Computed values

crystal; symmetry; functional; result
LaZn2Al2; P4/nmm; r2SCAN; "first-neighbor distance r(Zn–Al) 2.51 Å; first-neighbor distance r(La–Al) 3.30 Å"
Ca2IrSr; Cmcm; r2SCAN; "first-neighbor distance r(Ca–Ir) 2.95 Å; first-neighbor distance r(Sr–Ir) 3.09 Å"
BaNb3O7N; Cm; r2SCAN; "first-neighbor distance r(Nb–N) 1.77 Å; first-neighbor distance r(Nb–O) 1.78 Å; first-neighbor distance r(Ba–O) 2.69 Å"
Ba2CuNi4Si4; C2/m; r2SCAN; "first-neighbor distance r(Ni–Si) 2.23 Å; first-neighbor distance r(Ni–Cu) 2.43 Å; first-neighbor distance r(Ba–Si) 3.38 Å"
GaMo4Te8; F-43m; r2SCAN+rVV10; "first-neighbor distance r(Ga–Te) 2.61 Å; first-neighbor distance r(Mo–Te) 2.64 Å"
Pb10ZnCr6Si2O32F2; P-1; r2SCAN; "first-neighbor distance r(Cr–O) 1.61 Å; first-neighbor distance r(Si–O) 1.63 Å; first-neighbor distance r(Zn–O) 2.03 Å; first-neighbor distance r(Zn–F) 2.06 Å; first-neighbor distance r(Pb–O) 2.31 Å"
K2Co2PtO6; C2/m; r2SCAN+U; "first-neighbor distance r(Co–O) 1.94 Å; first-neighbor distance r(Pt–O) 2.02 Å; first-neighbor distance r(K–O) 2.63 Å"
RbMg4Tl5; P4/mmm; r2SCAN; "first-neighbor distance r(Mg–Tl) 3.15 Å; first-neighbor distance r(Rb–Rb) 3.73 Å"
BaCoFeCmO6; Cm; r2SCAN+U; "first-neighbor distance r(Co–O) 1.91 Å; first-neighbor distance r(Fe–O) 1.91 Å; shortest Cm–O bond length 2.54 Å; first-neighbor distance r(Ba–O) 2.75 Å"
SSe3Sn3; P2_1/m; r2SCAN+rVV10; "first-neighbor distance r(Sn–S) 2.58 Å; first-neighbor distance r(Sn–Se) 2.66 Å"
GaIn2Sr6; Fmmm; r2SCAN; "first-neighbor distance r(Sr–Ga) 3.40 Å; first-neighbor distance r(Sr–In) 3.46 Å"
BaCu2AlSe4; I222; r2SCAN+rVV10; "first-neighbor distance r(Cu–Se) 2.33 Å; first-neighbor distance r(Al–Se) 2.38 Å; first-neighbor distance r(Ba–Se) 3.24 Å"
AgCuF8Ni2; Cmmm; r2SCAN+U; "first-neighbor distance r(Cu–F) 1.95 Å; first-neighbor distance r(Ni–F) 1.98 Å; first-neighbor distance r(Ag–F) 2.13 Å"
Ag3Te8Y3Zr; R-3m; r2SCAN+rVV10; "first-neighbor distance r(Zr–Te) 2.95 Å; first-neighbor distance r(Ag–Te) 3.01 Å; first-neighbor distance r(Y–Te) 3.07 Å"
AuRhTa2; I4/mmm; r2SCAN; "first-neighbor distance r(Rh–Au) 2.81 Å; first-neighbor distance r(Ta–Ta) 2.81 Å"
AsLaTe; Pnma; r2SCAN+rVV10; "first-neighbor distance r(As–As) 2.63 Å; first-neighbor distance r(La–As) 3.13 Å; first-neighbor distance r(La–Te) 3.24 Å"